Compound & Space group & Functional & DOS at the Fermi level [per eV per atom] \\
\hline
Sc8Co2Bi & C2/m & r2SCAN & 0.75 \\
HfPd4Zn3 & Pmma & r2SCAN & 0.28 \\
Ba2Ag3Au4In & P-4m2 & r2SCAN & 0.32 \\
MgCuZn & Imma & r2SCAN & 0.23 \\
C14 YbRu2 & - & r2SCAN & 1.71 \\
Pd15PtIn4 & P4/mmm & r2SCAN & 0.88 \\
Hf2ZrNi9 & P4/mmm & r2SCAN & 0.18 \\
Ba3YZr2O9 & P-3m1 & r2SCAN & 0.38 \\